Hf2TiS3Se3 (P3m1)
functional: rVV10
a: 3.668 Å
lattice parameter c: 17.94 Å
density: 5.863 g cm⁻³
mean nearest-neighbour (NN) spacing: 2.575 Å

Li2SiO3 (Cmc21, No. 36)
functional: r2SCAN
static k value: 6.0
experiment: static permittivity = 6.7 (1 kHz to 10 MHz)